DFT results

| Crystal | Space group | Functional | Result |
|---|---|---|---|
| rhombohedral Al1 Hf1 Mg1 O6 Sc1 | R3, #146 | DD-r2SCANH | calculated smallest direct gap 7.600 eV |
| CdF2·H2O | Cmc21 | r2SCAN+rVV10 | electron mass (along b) 0.39 m_e; electron mass (along c) 0.42 m_e; electron mass (along a) 0.48 m_e |